Simulation summary

G0W0 from r2SCAN, before the exciton predicts that Be15Al4O21 in Cm has a calculated Eg (G0W0, no excitonic correction) of 10.58 eV.